- C7H6FNO4 (C2/c): r2SCAN+rVV10 energy above hull (E<sub>hull</sub>) 161 meV per atom, cohesion energy 5.12 eV per atom, density ρ 1.70 g/cm3
- tetragonal Au<sub>5</sub>La<sub>4</sub>Sr (P4/mmm): DFT (r2SCAN) ΔH<sub>f</sub> -0.83 eV per atom
- Hf9N10 (P-1): DFT (r2SCAN) volume per atom 12.1 Å3/atom
- monoclinic Ti<sub>3</sub>N<sub>4</sub> (C2/m): DFT (PBEsol) elastic Debye temperature θ<sub>D</sub> 842.6 K
- orthorhombic PdRhZr<sub>4</sub> (Cmmm): DFT (r2SCAN) spectral width of the indefinite-permittivity range 0.00 eV, avg. Im ε<sub>inter</sub> for λ from 800 to 2500 nm 39
- monoclinic Ti<sub>2</sub>HfO<sub>6</sub> (C2/m), mobile holes (h⁺): HSE06 + SOC maximum PF/τ at 300 K 32 ×10¹⁰ W/(m K² s), maximum PF/τ at 600 K 57 ×10¹⁰ W/(m K² s), maximum PF/τ at 900 K 68 ×10¹⁰ W/(m K² s)
- tetragonal Al<sub>9</sub>HfSc<sub>2</sub> (P4/mmm): DFT (r2SCAN) free-carrier plasma frequency 5.5 eV, root mean square electron velocity on the Fermi surface 0.80 ×10⁶ m/s, Allen–Dynes logarithmically averaged phonon energy 26 meV, root-mean-square phonon energy ħω_2 weighted by electron–phonon coupling 30 meV, electron-phonon coupling constant λ times mean square phonon energy 240 meV², phonon energy at which the cumulative electron-phonon coupling λ(ω) reaches half its total 30 meV
- NaCl-type BiHo, mobile holes (h⁺): hybrid DFT (HSE06) thermopower S with 1e+18 carriers/cm³ at 900 K -14 μV/K, thermopower S with 1e+19 carriers/cm³ at 900 K -13 μV/K, thermopower S with 1e+20 carriers/cm³ at 900 K -12 μV/K, thermopower S with 1e+21 carriers/cm³ at 900 K 13 μV/K